Calculated properties

formula	space group	functional	result
K2LiVO4	I-4	DFT-r2SCAN	calculated energy band gap 4.34 eV
AlB2-type CaB2	-	DFT-r2SCAN	lowest principal plasma energy 2.77 eV; flat-surface absorptance averaged over the solar spectrum 51 %; negative of the ratio of the real to the imaginary part of the permittivity at 800 nm 0.58; reflectance at 800 nm 50 %; visible light transmittance of a film 10 nm thick 55 %; ΔR between polarizations at 800 nm 47 points
LaTh2 intermetallic	#139	DFT-PBEsol	ρ(300 K) for 8 nm × 8 nm wire 37.8 uOhm cm
calcium silver chloride (CaAgCl3)	#161	DFT-HSE06	calculated energy band gap 4.28 eV